{"compound": "amorphous In6S27Se67", "method": "r2SCAN with HSE06's shift", "remark": "a learned potential made the glass", "n(1550 nm)": 2.526}
{"compound": "amorphous Sb60P10S21Te9", "method": "r2SCAN with HSE06's shift", "remark": "a learned potential made the glass", "n(1550 nm)": 5.149}